Calculated properties

At the r2SCAN meta-GGA level, the potassium lead copper fluoride K3PbCu2F9 (P-3m1, #164) shows an energy above hull (E_hull) of 71 meV/atom, an E_coh of 3.84 eV atom⁻¹, a density of states at the Fermi level of 0.12 per eV per atom, a γ_bare of 4.2 mJ/(mol K²), a density of 4.47 g/cm^3 and a formation enthalpy with spin-orbit coupling of -2.409 eV atom⁻¹.

At the r2SCAN meta-GGA level, HfPd7 intermetallic (Fm-3m, #225) shows an energy above hull (E_hull) of 60 meV/atom, an E_coh of 4.82 eV atom⁻¹, a density of states at the Fermi level of 0.72 per eV per atom, a γ_bare of 13.68 mJ/(mol K²), a density of 12.46 g/cm^3 and a formation enthalpy with spin-orbit coupling of -0.439 eV atom⁻¹.